crystal & space group & functional & result \\
\hline
LaMg6Ge2 & P4/mmm & r2SCAN & electric field gradient (EFG) V$_{zz}$ at lanthanum nuclei 3.97 ×10²¹ V/m²; La-site field-gradient asymmetry parameter 0.00; La quadrupolar coupling constant C$_{Q}$ (absolute value) 19.8 MHz; max. NQR freq. (La) 4.23 MHz; electric field gradient (EFG) V$_{zz}$ at germanium nuclei 9.16 ×10²¹ V/m²; Ge-site field-gradient asymmetry parameter 0.00 \\
CoSn3 & I41/acd & r2SCAN & electric field gradient (EFG) V$_{zz}$ at cobalt nuclei -0.24 ×10²¹ V/m²; Co-site field-gradient asymmetry parameter 0.09; Co quadrupolar coupling constant C$_{Q}$ (absolute value) 2.43 MHz; max. NQR freq. (Co) 0.521 MHz \\
ScZr$_{2}$Ru & Immm & r2SCAN & electric field gradient (EFG) V$_{zz}$ at scandium nuclei -2.42 ×10²¹ V/m²; Sc-site field-gradient asymmetry parameter 0.87; Sc quadrupolar coupling constant C$_{Q}$ (absolute value) 12.9 MHz; max. NQR freq. (Sc) 2.53 MHz; electric field gradient (EFG) V$_{zz}$ at zirconium nuclei 7.41 ×10²¹ V/m²; Zr-site field-gradient asymmetry parameter 0.28 \\
Ba$_{2}$Ca$_{2}$SbAsO & I4mm & r²SCAN+rVV10 & electric field gradient (EFG) V$_{zz}$ at calcium nuclei -4.21 ×10²¹ V/m²; Ca-site field-gradient asymmetry parameter 0.04; Ca quadrupolar coupling constant C$_{Q}$ (absolute value) 4.15 MHz; max. NQR freq. (Ca) 0.890 MHz; electric field gradient (EFG) V$_{zz}$ at antimony nuclei 2.56 ×10²¹ V/m²; Sb-site field-gradient asymmetry parameter 0.00 \\
Cs2Li2HfSe4 & C222 & r²SCAN+rVV10 & electric field gradient (EFG) V$_{zz}$ at cesium nuclei -3.39 ×10²¹ V/m²; Cs-site field-gradient asymmetry parameter 0.73; Cs quadrupolar coupling constant C$_{Q}$ (absolute value) 0.281 MHz; max. NQR freq. (Cs) 0.057 MHz; electric field gradient (EFG) V$_{zz}$ at hafnium nuclei 3.75 ×10²¹ V/m²; Hf-site field-gradient asymmetry parameter 0.08 \\
vanadium (V) & Fddd & r2SCAN & electric field gradient (EFG) V$_{zz}$ at vanadium nuclei 3.13 ×10²¹ V/m²; V-site field-gradient asymmetry parameter 0.70; V quadrupolar coupling constant C$_{Q}$ (absolute value) 3.94 MHz; max. NQR freq. (V) 0.799 MHz \\
NaY$_{3}$SiS$_{7}$ & P6$_{3}$ & r2SCAN & electric field gradient (EFG) V$_{zz}$ at sodium nuclei 0.42 ×10²¹ V/m²; Na-site field-gradient asymmetry parameter 0.00; Na quadrupolar coupling constant C$_{Q}$ (absolute value) 1.06 MHz; max. NQR freq. (Na) 0.531 MHz; electric field gradient (EFG) V$_{zz}$ at yttrium nuclei -5.65 ×10²¹ V/m²; Y-site field-gradient asymmetry parameter 0.49 \\
Cs2RbNpBr6 & P21/c & r²SCAN+U & electric field gradient (EFG) V$_{zz}$ at cesium nuclei -2.73 ×10²¹ V/m²; Cs-site field-gradient asymmetry parameter 0.31; Cs quadrupolar coupling constant C$_{Q}$ (absolute value) 0.226 MHz; max. NQR freq. (Cs) 0.048 MHz; electric field gradient (EFG) V$_{zz}$ at rubidium nuclei 0.86 ×10²¹ V/m²; Rb-site field-gradient asymmetry parameter 0.47 \\